Calculated properties

We ran r2SCAN on the (310) surface plane of alpha-manganese(IV) oxide and found that its surface energy is 1.1 J m⁻².
When Na2O7Sb4 (C2/c) is calculated with r2SCAN, the stiffness matrix element C44 is 22.8 GPa, the stiffness matrix element C55 is 14.4 GPa, the stiffness matrix element C66 is 13.9 GPa, the stiffness matrix element C15 is -8.2 GPa, the stiffness matrix element C25 is 0.7 GPa and the stiffness matrix element C35 is -13.7 GPa.
When YVGe3 (P63/mmc) is calculated with r2SCAN, the 4p-projected electron count per Ge site in the occupied bands is 2.9 and the DOS-weighted average of E − E_F over occupied Ge 4p states is -3.39 eV.
When the (10-12) surface plane of Mg2Y Laves phase is calculated with r2SCAN, the surface energy is 1.1 J m⁻².
We ran r2SCAN+rVV10 on amorphous La59Ti28Al8Hf5 oxide (remark: a learned potential made the glass; this method failed its lab check; its conductivities tend to be low) and found that its κ_AF(300 K) is 0.769 W/(m K) and its heat diffusivity at room temperature is 0.342 mm²/s.
When KEuPdO3 (C2/m) is calculated with HSE06, the high-frequency dielectric constant ε_∞ is 4.49, the refractive index is 2.12, the birefringence is 0.347, the reflectivity below the band gap is 0.129 and the electronic contribution to the polarizability is 11.7 Å³ per formula unit.
When Ba2PCl (10-14) (R-3m) on a tin dioxide (100) (P4_2/mnm) substrate is calculated with r2SCAN+rVV10 with HSE06 band edges, the valence band discontinuity ΔE_v (positive if higher in Ba2PCl) is 2.67 eV and the conduction band discontinuity ΔE_c (positive if higher in Ba2PCl) is 1.64 eV.
When IrMn3Zr2 (R-3m) is calculated with r2SCAN, the DOS(E_F) (with SOC) is 0.81 per eV per atom and the cohesion energy calculated with SO coupling is 5.01 eV per atom.